{"compound": "WMnAl2O8", "space_group": "Cmmm", "method": "DFT-HSE06", "remark": "other calculations of this phase find no net moment", "net moment [μB/formula unit]": 3.0}